First-principles data

Compound, Space group, Method, Result
monoclinic Sr2Si2AsP3, #5, HISS, unit cell volume 375.1 Å³; number of formula units Z 2
tetragonal HfSiC2, #115, PW91, unit cell volume 52.99 Å³; number of atoms in the cell 4; volume per atom 13.25 Å³
orthorhombic MnGeO2(OH)2, #43, r²SCAN+U, unit cell volume (64 atoms) 533.1 Å³
monoclinic InCuO, #15, PBE+D3(BJ), unit cell volume (24 atoms) 442.9 Å³
rhombohedral Ni4GeSi3, #146, MACE-MPA-0 (machine-learned potential), unit cell volume (hexagonal axes) 279.7 Å³; number of formula units Z 3; volume per atom 11.65 Å³
triclinic Rb3MnF6, #2, PBE+U, unit cell volume 193.9 Å³; number of formula units Z 1
Lu24Cu23BO72, P-1, r²SCAN+U, unit cell volume (Z = 1) 1306 Å³; volume per atom 10.88 Å³
tetragonal OsRh2Ir2, #139, r2SCAN meta-GGA, unit cell volume (10 atoms) 139.8 Å³